Simulation summary

When MnBSn (P2$_1$/m, No. 11) is calculated with DFT-r2SCAN, the unit cell volume is 77.66 Å³ and the number of formula units Z is 2.